Computed values

Compound, Space group, System, Functional, Result
MnRbTe₂, I4̄m2, -, r2SCAN+rVV10, V_zz(Rb) -1.09 ×10²¹ V/m²; Rb quadrupolar asymmetry parameter η_Q 0.00; absolute value of eQV_zz/h at the rubidium nucleus 3.50 MHz; highest ν_NQR(Rb) 1.75 MHz; V_zz(Mn) 0.87 ×10²¹ V/m²; Mn quadrupolar asymmetry parameter η_Q 0.00
θ-Al₂O₃, -, O 1s photoelectron line, hybrid DFT (HSE06), core-level-to-VBM binding energy difference 527.62 eV